Calculated properties

orthorhombic MnPd₃Ge₂ (space group Pnma, orthorhombic); r2SCAN meta-GGA; cell volume: 361.2 Å³; number of formula units Z: 4; volume per atom: 15.05 Å³
TlAuS2 (space group Cmcm); r2SCAN meta-GGA; cell volume: 485.1 Å³; number of formula units Z: 4
wurtz-kesterite Li₂ZnSnSe₄; r2SCAN meta-GGA; cell volume: 398.2 Å³; number of atoms in the cell: 16
NaCl-type LaSe; DFT (PBE); cell volume: 227.4 Å³; number of atoms in the cell: 8
triclinic Sb₃P₅O₁₄ (space group P-1, triclinic); DFT (PBEsol); cell volume: 350.0 Å³; number of formula units Z: 1; volume per atom: 15.91 Å³
rhombohedral Ba₄AgAu₂Bi (space group R-3m, rhombohedral); DFT (PBEsol); cell volume (hexagonal axes): 790.1 Å³; number of atoms in the cell: 24
monoclinic PdAu₃Sn₆ (space group P2₁/c, monoclinic); MACE-MPA-0 (machine-learned potential); cell volume: 475.9 Å³; number of formula units Z: 2
monoclinic Ge₃CO₈ (space group C2, monoclinic); SevenNet-0+D3(BJ) (machine-learned potential); cell volume (Z = 2): 296.4 Å³
Sr2NiO3 (space group Immm); r2SCAN meta-GGA; cell volume (12 atoms): 169.0 Å³; volume per atom: 14.08 Å³
tetragonal NbBe₂B₂ (space group P4/mbm, tetragonal); r2SCAN meta-GGA; cell volume: 93.10 Å³; number of formula units Z: 2
tetragonal TiIrRhAl (space group I-4m2, tetragonal); HSE12; cell volume: 111.3 Å³; number of atoms in the cell: 8
trigonal AuPbBi (space group P3m1, trigonal); r2SCAN meta-GGA; cell volume: 88.56 Å³; number of atoms in the cell: 3; volume per atom: 29.52 Å³
K2NiF4-type Ba₂RuO₄; r2SCAN+rVV10; cell volume: 211.5 Å³; number of atoms in the cell: 14
orthorhombic La₂PdAg₃ (space group Pmm2, orthorhombic); r2SCAN meta-GGA; cell volume (Z = 1): 145.4 Å³; volume per atom: 24.23 Å³
cubic Pb₂HfNbO₆ (space group Fm-3m, cubic); r2SCAN meta-GGA; cell volume (Z = 4): 547.1 Å³
trigonal Rb₃Sb₂Br₉ (space group P-3m1, trigonal); revPBE+D3; cell volume (14 atoms): 513.8 Å³